Computed values

## Au2PtMgO4 (No. 10), hole-type charge carriers
HSE06+SOC results
600 K Seebeck coefficient when doped to 1e+18 carriers per cubic centimeter: 509 μV/K
600 K Seebeck coefficient when doped to 1e+19 carriers per cubic centimeter: 315 μV/K
600 K Seebeck coefficient when doped to 1e+20 carriers per cubic centimeter: 143 μV/K
600 K Seebeck coefficient when doped to 1e+21 carriers per cubic centimeter: 59 μV/K

## Al2ScCON (No. 166), conduction electrons
r2SCAN+SOC results
remark: The undoped crystal's own electrons and holes change the coefficient by 10 μV/K or more up to 10¹⁹ per cm³ at 600 K and up to 10²⁰ at 900 K, and the second set's often at heavier doping and lower temperature too. Those values, of which some even have their sign reversed, hang on the gap, and on giving electrons and holes the same relaxation time. r2SCAN usually makes a gap too narrow. HSE06 gives these bands a gap of 1.08 eV
600 K Seebeck coefficient when doped to 1e+18 carriers per cubic centimeter: 170 μV/K
600 K Seebeck coefficient when doped to 1e+19 carriers per cubic centimeter: -260 μV/K
600 K Seebeck coefficient when doped to 1e+20 carriers per cubic centimeter: -336 μV/K
600 K Seebeck coefficient when doped to 1e+21 carriers per cubic centimeter: -165 μV/K

## HfCuYS4 (No. 74), conduction electrons
HSE06+SOC results
600 K Seebeck coefficient when doped to 1e+18 carriers per cubic centimeter: -442 μV/K
600 K Seebeck coefficient when doped to 1e+19 carriers per cubic centimeter: -250 μV/K
600 K Seebeck coefficient when doped to 1e+20 carriers per cubic centimeter: -98 μV/K

## AlYSi (No. 63), conduction electrons
r2SCAN+SOC results
remark: The undoped crystal's own electrons and holes change the coefficient by 10 μV/K or more up to 10²¹ per cm³ at 300 K, up to 10²¹ at 600 K and up to 10²¹ at 900 K, and the second set's often at heavier doping and lower temperature too. Those values, of which some even have their sign reversed, hang on the overlap, and on giving electrons and holes the same relaxation time. r2SCAN can close a real gap
600 K Seebeck coefficient when doped to 1e+18 carriers per cubic centimeter: 7 μV/K
600 K Seebeck coefficient when doped to 1e+19 carriers per cubic centimeter: 7 μV/K
600 K Seebeck coefficient when doped to 1e+20 carriers per cubic centimeter: 8 μV/K
600 K Seebeck coefficient when doped to 1e+21 carriers per cubic centimeter: 8 μV/K

## 4H-SnS2 (P63mc), holes
r2SCAN+SOC results
600 K Seebeck coefficient when doped to 1e+18 carriers per cubic centimeter: 787 μV/K
600 K Seebeck coefficient when doped to 1e+19 carriers per cubic centimeter: 588 μV/K
600 K Seebeck coefficient when doped to 1e+20 carriers per cubic centimeter: 391 μV/K
600 K Seebeck coefficient when doped to 1e+21 carriers per cubic centimeter: 202 μV/K

## Sr3(AsO4)2 (tristrontium diarsenate) (No. 166), hole-type charge carriers
r2SCAN+SOC results
600 K Seebeck coefficient when doped to 1e+18 carriers per cubic centimeter: 811 μV/K
600 K Seebeck coefficient when doped to 1e+19 carriers per cubic centimeter: 613 μV/K
600 K Seebeck coefficient when doped to 1e+20 carriers per cubic centimeter: 415 μV/K
600 K Seebeck coefficient when doped to 1e+21 carriers per cubic centimeter: 222 μV/K

## TaBaSbO6 (No. 163), hole-type charge carriers
HSE06+SOC results
600 K Seebeck coefficient when doped to 1e+18 carriers per cubic centimeter: 775 μV/K
600 K Seebeck coefficient when doped to 1e+19 carriers per cubic centimeter: 577 μV/K
600 K Seebeck coefficient when doped to 1e+20 carriers per cubic centimeter: 381 μV/K
600 K Seebeck coefficient when doped to 1e+21 carriers per cubic centimeter: 198 μV/K

## LiY3Si2O8F2 (C2/c), holes
r2SCAN+SOC results
remark: The holes are so heavy that they may hop rather than move in bands, which the calculation assumes
600 K Seebeck coefficient when doped to 1e+18 carriers per cubic centimeter: 776 μV/K
600 K Seebeck coefficient when doped to 1e+19 carriers per cubic centimeter: 578 μV/K
600 K Seebeck coefficient when doped to 1e+20 carriers per cubic centimeter: 379 μV/K
600 K Seebeck coefficient when doped to 1e+21 carriers per cubic centimeter: 181 μV/K

## C6H4N10S2Zn (No. 15), hole-type charge carriers
HSE06+SOC results
remark: The holes are so heavy that they may hop rather than move in bands, which the calculation assumes
600 K Seebeck coefficient when doped to 1e+18 carriers per cubic centimeter: 796 μV/K
600 K Seebeck coefficient when doped to 1e+19 carriers per cubic centimeter: 597 μV/K
600 K Seebeck coefficient when doped to 1e+20 carriers per cubic centimeter: 399 μV/K
600 K Seebeck coefficient when doped to 1e+21 carriers per cubic centimeter: 200 μV/K

## AuScGe (No. 186), hole-type charge carriers
HSE06+SOC results
600 K Seebeck coefficient when doped to 1e+18 carriers per cubic centimeter: -1 μV/K
600 K Seebeck coefficient when doped to 1e+19 carriers per cubic centimeter: 0 μV/K
600 K Seebeck coefficient when doped to 1e+20 carriers per cubic centimeter: 10 μV/K

## FeAs4 (C2/m), holes
HSE06+SOC results
600 K Seebeck coefficient when doped to 1e+18 carriers per cubic centimeter: 495 μV/K
600 K Seebeck coefficient when doped to 1e+19 carriers per cubic centimeter: 303 μV/K
600 K Seebeck coefficient when doped to 1e+20 carriers per cubic centimeter: 134 μV/K
600 K Seebeck coefficient when doped to 1e+21 carriers per cubic centimeter: 40 μV/K

## SbTe (No. 164), conduction electrons
HSE06+SOC results
600 K Seebeck coefficient when doped to 1e+18 carriers per cubic centimeter: 59 μV/K
600 K Seebeck coefficient when doped to 1e+19 carriers per cubic centimeter: 45 μV/K
600 K Seebeck coefficient when doped to 1e+21 carriers per cubic centimeter: -67 μV/K

## cubic potassium calcium trichloride, conduction electrons
HSE06+SOC results
600 K Seebeck coefficient when doped to 1e+18 carriers per cubic centimeter: -483 μV/K
600 K Seebeck coefficient when doped to 1e+19 carriers per cubic centimeter: -288 μV/K
600 K Seebeck coefficient when doped to 1e+20 carriers per cubic centimeter: -116 μV/K

## Na3Sn2ClF6 (R-3c), holes
r2SCAN+SOC results
600 K Seebeck coefficient when doped to 1e+18 carriers per cubic centimeter: 744 μV/K
600 K Seebeck coefficient when doped to 1e+19 carriers per cubic centimeter: 546 μV/K
600 K Seebeck coefficient when doped to 1e+20 carriers per cubic centimeter: 347 μV/K
600 K Seebeck coefficient when doped to 1e+21 carriers per cubic centimeter: 149 μV/K

## PdK2RbF5 (No. 127), conduction electrons
HSE06+SOC results
remark: The electrons are so heavy that they may hop rather than move in bands, which the calculation assumes
600 K Seebeck coefficient when doped to 1e+18 carriers per cubic centimeter: -813 μV/K
600 K Seebeck coefficient when doped to 1e+19 carriers per cubic centimeter: -614 μV/K
600 K Seebeck coefficient when doped to 1e+20 carriers per cubic centimeter: -416 μV/K
600 K Seebeck coefficient when doped to 1e+21 carriers per cubic centimeter: -211 μV/K

## Zn3Ta2O8 (C2/c), electrons
r2SCAN+SOC results
600 K Seebeck coefficient when doped to 1e+18 carriers per cubic centimeter: -622 μV/K
600 K Seebeck coefficient when doped to 1e+19 carriers per cubic centimeter: -425 μV/K
600 K Seebeck coefficient when doped to 1e+20 carriers per cubic centimeter: -242 μV/K
600 K Seebeck coefficient when doped to 1e+21 carriers per cubic centimeter: -114 μV/K

## Sr2NBr (R-3m), holes
r2SCAN+SOC results
remark: The holes are so heavy that they may hop rather than move in bands, which the calculation assumes
600 K Seebeck coefficient when doped to 1e+18 carriers per cubic centimeter: 938 μV/K
600 K Seebeck coefficient when doped to 1e+19 carriers per cubic centimeter: 740 μV/K
600 K Seebeck coefficient when doped to 1e+20 carriers per cubic centimeter: 542 μV/K
600 K Seebeck coefficient when doped to 1e+21 carriers per cubic centimeter: 343 μV/K

## Pu2C3-type diyttrium tricarbide, hole-type charge carriers
HSE06+SOC results
600 K Seebeck coefficient when doped to 1e+18 carriers per cubic centimeter: -7 μV/K
600 K Seebeck coefficient when doped to 1e+19 carriers per cubic centimeter: -6 μV/K
600 K Seebeck coefficient when doped to 1e+20 carriers per cubic centimeter: -1 μV/K
600 K Seebeck coefficient when doped to 1e+21 carriers per cubic centimeter: 41 μV/K

## Ti4La2O11 (No. 15), conduction electrons
r2SCAN+SOC results
remark: The electrons are so heavy that they may hop rather than move in bands, which the calculation assumes
600 K Seebeck coefficient when doped to 1e+18 carriers per cubic centimeter: -782 μV/K
600 K Seebeck coefficient when doped to 1e+19 carriers per cubic centimeter: -583 μV/K
600 K Seebeck coefficient when doped to 1e+20 carriers per cubic centimeter: -384 μV/K
600 K Seebeck coefficient when doped to 1e+21 carriers per cubic centimeter: -182 μV/K

## Pb3Li8 (No. 166), conduction electrons
HSE06+SOC results
600 K Seebeck coefficient when doped to 1e+18 carriers per cubic centimeter: 3 μV/K
600 K Seebeck coefficient when doped to 1e+19 carriers per cubic centimeter: 3 μV/K
600 K Seebeck coefficient when doped to 1e+20 carriers per cubic centimeter: 3 μV/K

## Li2O2 (dilithium peroxide) (No. 187), conduction electrons
HSE06+SOC results
600 K Seebeck coefficient when doped to 1e+18 carriers per cubic centimeter: -646 μV/K
600 K Seebeck coefficient when doped to 1e+19 carriers per cubic centimeter: -448 μV/K
600 K Seebeck coefficient when doped to 1e+20 carriers per cubic centimeter: -256 μV/K
600 K Seebeck coefficient when doped to 1e+21 carriers per cubic centimeter: -105 μV/K

## Mg2InTaO6 (R3), electrons
HSE06+SOC results
600 K Seebeck coefficient when doped to 1e+18 carriers per cubic centimeter: -697 μV/K
600 K Seebeck coefficient when doped to 1e+19 carriers per cubic centimeter: -499 μV/K
600 K Seebeck coefficient when doped to 1e+20 carriers per cubic centimeter: -303 μV/K
600 K Seebeck coefficient when doped to 1e+21 carriers per cubic centimeter: -129 μV/K

## HfBa2Te2S2 (No. 139), conduction electrons
r2SCAN+SOC results
remark: The undoped crystal's own electrons and holes change the coefficient by 10 μV/K or more up to 10¹⁹ per cm³ at 600 K and up to 10¹⁹ at 900 K, and the second set's often at heavier doping and lower temperature too. Those values hang on the gap, and on giving electrons and holes the same relaxation time. r2SCAN usually makes a gap too narrow. HSE06 gives these bands a gap of 0.56 eV
600 K Seebeck coefficient when doped to 1e+18 carriers per cubic centimeter: -134 μV/K
600 K Seebeck coefficient when doped to 1e+19 carriers per cubic centimeter: -267 μV/K
600 K Seebeck coefficient when doped to 1e+20 carriers per cubic centimeter: -116 μV/K

## W2Bi3SbO12 (No. 1), hole-type charge carriers
r2SCAN+SOC results
600 K Seebeck coefficient when doped to 1e+18 carriers per cubic centimeter: 722 μV/K
600 K Seebeck coefficient when doped to 1e+19 carriers per cubic centimeter: 523 μV/K
600 K Seebeck coefficient when doped to 1e+20 carriers per cubic centimeter: 325 μV/K
600 K Seebeck coefficient when doped to 1e+21 carriers per cubic centimeter: 125 μV/K

## ZnLaPO (No. 129), hole-type charge carriers
HSE06+SOC results
600 K Seebeck coefficient when doped to 1e+18 carriers per cubic centimeter: 644 μV/K
600 K Seebeck coefficient when doped to 1e+19 carriers per cubic centimeter: 446 μV/K
600 K Seebeck coefficient when doped to 1e+20 carriers per cubic centimeter: 254 μV/K
600 K Seebeck coefficient when doped to 1e+21 carriers per cubic centimeter: 82 μV/K

## ZnHgSe2 (No. 8), conduction electrons
r2SCAN+SOC results
remark: The undoped crystal's own electrons and holes change the coefficient by 10 μV/K or more up to 10¹⁸ per cm³ at 900 K, and the second set's often at heavier doping and lower temperature too. Those values hang on the gap, and on giving electrons and holes the same relaxation time. r2SCAN usually makes a gap too narrow. HSE06 gives these bands a gap of 0.84 eV
600 K Seebeck coefficient when doped to 1e+18 carriers per cubic centimeter: -214 μV/K
600 K Seebeck coefficient when doped to 1e+19 carriers per cubic centimeter: -90 μV/K

## Bi4O4Se3 (Amm2), holes
HSE06+SOC results
600 K Seebeck coefficient when doped to 1e+18 carriers per cubic centimeter: 566 μV/K
600 K Seebeck coefficient when doped to 1e+19 carriers per cubic centimeter: 374 μV/K
600 K Seebeck coefficient when doped to 1e+20 carriers per cubic centimeter: 178 μV/K

## Ba2GeTe2S2 (No. 11), conduction electrons
r2SCAN+SOC results
remark: The undoped crystal's own electrons and holes change the coefficient by 10 μV/K or more up to 10¹⁸ per cm³ at 900 K, and the second set's often at heavier doping and lower temperature too. Those values hang on the gap, and on giving electrons and holes the same relaxation time. r2SCAN usually makes a gap too narrow. HSE06 gives these bands a gap of 1.49 eV
600 K Seebeck coefficient when doped to 1e+18 carriers per cubic centimeter: -566 μV/K
600 K Seebeck coefficient when doped to 1e+19 carriers per cubic centimeter: -370 μV/K
600 K Seebeck coefficient when doped to 1e+20 carriers per cubic centimeter: -188 μV/K
600 K Seebeck coefficient when doped to 1e+21 carriers per cubic centimeter: -57 μV/K

## CsHSi2O5 (No. 62), hole-type charge carriers
HSE06+SOC results
remark: The holes are so heavy that they may hop rather than move in bands, which the calculation assumes
600 K Seebeck coefficient when doped to 1e+18 carriers per cubic centimeter: 800 μV/K
600 K Seebeck coefficient when doped to 1e+19 carriers per cubic centimeter: 602 μV/K
600 K Seebeck coefficient when doped to 1e+20 carriers per cubic centimeter: 403 μV/K
600 K Seebeck coefficient when doped to 1e+21 carriers per cubic centimeter: 205 μV/K

## BiInSe3 (R3m), electrons
r2SCAN+SOC results
remark: The undoped crystal's own electrons and holes change the coefficient by 10 μV/K or more up to 10¹⁸ per cm³ at 600 K and up to 10¹⁹ at 900 K, and the second set's often at heavier doping and lower temperature too. Those values hang on the gap, and on giving electrons and holes the same relaxation time. r2SCAN usually makes a gap too narrow. HSE06 gives these bands a gap of 0.64 eV
600 K Seebeck coefficient when doped to 1e+18 carriers per cubic centimeter: -428 μV/K
600 K Seebeck coefficient when doped to 1e+19 carriers per cubic centimeter: -263 μV/K
600 K Seebeck coefficient when doped to 1e+20 carriers per cubic centimeter: -138 μV/K
600 K Seebeck coefficient when doped to 1e+21 carriers per cubic centimeter: -77 μV/K

## CuLaBaTeS2 (No. 63), hole-type charge carriers
HSE06+SOC results
600 K Seebeck coefficient when doped to 1e+18 carriers per cubic centimeter: 592 μV/K
600 K Seebeck coefficient when doped to 1e+19 carriers per cubic centimeter: 394 μV/K
600 K Seebeck coefficient when doped to 1e+20 carriers per cubic centimeter: 202 μV/K
600 K Seebeck coefficient when doped to 1e+21 carriers per cubic centimeter: 50 μV/K

## In2TiO5 (indium titanate) (No. 63), hole-type charge carriers
r2SCAN+SOC results
600 K Seebeck coefficient when doped to 1e+18 carriers per cubic centimeter: 746 μV/K
600 K Seebeck coefficient when doped to 1e+19 carriers per cubic centimeter: 547 μV/K
600 K Seebeck coefficient when doped to 1e+20 carriers per cubic centimeter: 350 μV/K
600 K Seebeck coefficient when doped to 1e+21 carriers per cubic centimeter: 160 μV/K